Simulation summary

monoclinic PrMoO4Cl (P21/c, no. 14) was studied in r2SCAN, where its shortest Mo–O distance equals 1.74 angstrom, its shortest Pr–O distance equals 2.47 angstrom and its shortest Pr–Cl distance equals 2.97 angstrom.
Sc8RhGa2 (C2/m) was studied in r2SCAN, where its shortest Sc–Rh distance equals 2.66 angstrom and its shortest Sc–Ga distance equals 2.78 angstrom.
Within r2SCAN, Cs3In5Ga4 (I-4m2) is found to have a shortest Ga–Ga bond length of 2.47 angstrom, a shortest In–Ga distance of 2.76 angstrom, a shortest Cs–In distance of 3.85 angstrom and a shortest Cs–Ga distance of 3.90 angstrom.
Within r2SCAN, hexagonal AcAuGe (P63/mmc, no. 194) is found to have a shortest Au–Ge distance of 2.63 angstrom and a shortest Ac–Au distance of 3.41 angstrom.
Within r2SCAN+rVV10, rhombohedral zirconium diselenide (R-3m, no. 166) is found to have a shortest Zr–Se distance of 2.69 angstrom.
HfV2 (I4/mmm) was studied in r2SCAN, where its shortest V–V bond length equals 2.73 angstrom and its shortest Hf–V distance equals 2.87 angstrom.
monoclinic Pa2PN5 (C2/c, no. 15) was studied in r2SCAN, where its shortest P–N distance equals 1.62 angstrom and its shortest Pa–N distance equals 2.27 angstrom.
orthorhombic Ba3Sr3Zn4 (Amm2, no. 38) was studied in r2SCAN, where its shortest Zn–Zn bond length equals 2.50 angstrom, its shortest Sr–Zn distance equals 3.37 angstrom and its shortest Ba–Zn distance equals 3.60 angstrom.